1. Y2InGa9 (P4/mmm): r2SCAN formation energy -0.3 eV/atom
2. BiSnTe3 (P-31m): r²SCAN+rVV10 formation energy -0.2 eV/atom